Simulation summary

PBEsol gives As<sub>4</sub>W<sub>5</sub> (I4/m, #87) a conventional cell volume (Z = 2) of 299.9 Å³ and a volume per atom of 16.66 Å³.

PBEsol predicts that Al<sub>3</sub>P<sub>2</sub>Sb (Cm, #8) has a unit cell volume (Z = 4) of 553.7 Å³ and a volume per atom of 23.07 Å³.

r2SCAN+rVV10 gives Rb2CaCeSe4 (P2/m) a unit cell volume of 250.6 Å³ and a number of formula units Z of 1.

r²SCAN gives BeMg<sub>2</sub>Ni<sub>3</sub> (P6<sub>3</sub>/mmc, #194) a unit-cell volume of 147.5 Å³, a number of atoms in the cell of 12 and a volume per atom of 12.29 Å³.

PET-OMAD-S+D3(BJ) (machine-learned potential) predicts that Mo<sub>2</sub>S<sub>2</sub>SeTe (Cm, #8) has a cell volume V (12 atoms) of 218.8 Å³.

PET-OMat-S (machine-learned potential) predicts that PtTi<sub>3</sub>Zn<sub>2</sub> (P-3m1, #164) has a unit cell volume of 94.43 Å³ and a number of atoms in the cell of 6.

HSE12s gives Ba12Al2Zn (I4/m) a cell volume of 1595 Å³, a number of formula units Z of 2 and a volume per atom of 53.18 Å³.

LDA predicts that γ-N<sub>4</sub>Si<sub>3</sub> (Fd-3m, #227) has a cell volume V (Z = 8) of 455.0 Å³ and a volume per atom of 8.125 Å³.